{"compound": "C18H8B2N4O4", "space_group": "P-1, triclinic", "method": "r2SCAN+rVV10 shifted to the HSE06 gap", "E_onset (direct absorption, α = 10/μm) [eV]": 1.48, "theoretical maximum power conversion efficiency of a 0.5 μm thick solar cell from direct absorption [%]": 18.3}
{"compound": "SrMn4O8", "space_group": "C2/m, monoclinic", "method": "r2SCAN+U", "Curie–Weiss temperature [K]": 79}